DFT results

compound  symmetry  theory  result
SnGe5 (tin germanide)  Imm2  MACE-MPA-0 (machine-learned potential)  unit cell volume 301.3 Å³; number of atoms in the cell 12
intermetallic La2Sr2Zn  Fmmm  r²SCAN  unit cell volume (Z = 4) 808.8 Å³
WC-type ZrTe  -  r²SCAN  unit cell volume 48.55 Å³; number of atoms in the cell 2
CaIr2GaGe (calcium iridium gallium germanide)  I4mm  r²SCAN  unit cell volume 180.1 Å³; number of atoms in the cell 10